Computed values

With PBE+U, we obtain for Co2Fe2Ru2O9 (space group P-3c1) a unit cell volume (Z = 2) of 316.2 Å³ and a volume per atom of 10.54 Å³.

With DFT-r2SCAN, we obtain for KNd(SO4)2·H2O (space group P21/c) a unit cell volume of 775.2 Å³ and a number of formula units Z of 4.

With r2SCAN+rVV10, we obtain for NaMn(SCN)3·3H2O (space group P-3) a unit cell volume of 528.0 Å³ and a number of formula units Z of 2.

Calculations on VWIr6 (space group P-6m2) with DFT-r2SCAN yield a unit cell volume of 113.0 Å³ and a number of atoms in the cell of 8.

Calculations on Zr2TaRu5Si2 (space group P4/mbm) with DFT-r2SCAN yield a unit cell volume of 308.6 Å³ and a number of formula units Z of 2.

Calculations on Na3TeF (space group Pm-3m) with r2SCAN+D4 yield a unit cell volume of 100.8 Å³, a number of formula units Z of 1 and a volume per atom of 20.16 Å³.

With PET-MAD-S 1.6 (machine-learned potential), we obtain for lead metastannate (PbSnO3) (space group I4/mcm) a unit cell volume of 270.2 Å³, a number of atoms in the cell of 20 and a volume per atom of 13.51 Å³.

Calculations on CoIn2AlO6 (space group Amm2) with DFT-r2SCAN yield a unit cell volume of 223.4 Å³ and a number of formula units Z of 2.